According to SevenNet-0 (machine-learned potential), Sn2Ir (space group Fm-3m) has a cell volume V of 266.7 Å³ and a number of atoms in the cell of 12.